First-principles data

Q: What does SOGGA11 give for HfTe (space group I41md)?
A: The cell volume (Z = 4) is 192.2 Å³ and the volume per atom is 24.02 Å³.

Q: What does r2SCAN meta-GGA give for cubic strontium titanium lead oxide Sr₂TiPbO₆ (space group Fm3̄m, cubic)?
A: The cell volume (Z = 4) is 539.3 Å³.

Task: estimate the r2SCAN meta-GGA result for monoclinic cesium potassium tantalum sulfide Cs₂K₂Ta₄S₁₁ (space group C2, monoclinic).
Answer: unit cell volume 1110 Å³ and number of atoms in the cell 38

Task: estimate the DFT (PBE) result for orthorhombic praseodymium cobalt silicide Pr₃Co₄Si₄ (space group Immm, orthorhombic).
Answer: cell volume V 379.7 Å³, number of atoms in the cell 22 and volume per atom 17.26 Å³

Task: estimate the DFT (PBE) result for NaBiO2 (space group P63/mmc).
Answer: cell volume (8 atoms) 155.7 Å³ and volume per atom 19.46 Å³

Task: estimate the DFT (PBEsol) result for MnZnSe2 (space group P-3m1).
Answer: conventional cell volume 74.67 Å³ and number of formula units Z 1

Q: What does DFT (PBEsol) give for orthorhombic lanthanum manganese nitride La₃Mn₂N₅ (space group Immm, orthorhombic) (remark: not the ground state)?
A: The unit-cell volume is 275.7 Å³, the number of formula units Z is 2 and the volume per atom is 13.78 Å³.

Task: estimate the SOGGA11 result for orthorhombic zinc cadmium telluride ZnCdTe₂ (space group Pmn2₁, orthorhombic).
Answer: volume of the conventional unit cell 289.6 Å³ and number of formula units Z 2